According to AM05, K5H4F (R-3m) (+1.2% shear strain between [0001] and [11-20]) has a strain energy per atom of 0.122 meV per atom and a shear stress τ of 0.149 GPa.

At the r2SCAN level, h-BN-type MgO (pressurized to 4 GPa) shows a volume change of -2.652 %.